{"compound": "orthorhombic HfTiS4", "space_group": "Imma", "method": "LDA", "cell volume [Å³]": 467.0, "number of formula units Z": 4}